| Formula | Symmetry | Case | Method | Result |
|---|---|---|---|---|
| D019 MoCo3 | P63/mmc | (10-10) surface, ending in 2 Co over MoCo | DFT-r2SCAN | sphere-integrated magnetic moment of the topmost cobalt atoms 1.74 μB |
| iron tin nitride (Fe7SnN2) | P4/mmm | (101)-oriented surface, terminated by half a layer of FeSn over Fe2N | DFT-r2SCAN | sphere-integrated magnetic moment of the topmost iron atoms 2.87 μB |
| TiW intermetallic | Fd-3m | (111)-oriented surface, terminated by Ti over W | DFT-r2SCAN | sphere-integrated magnetic moment of the topmost titanium atoms 1.10 μB |
| Zr3TiBi2 intermetallic | Immm | (011)-oriented surface, terminated by half a layer of Ti over Bi | DFT-r2SCAN | sphere-integrated magnetic moment of the topmost titanium atoms 1.22 μB |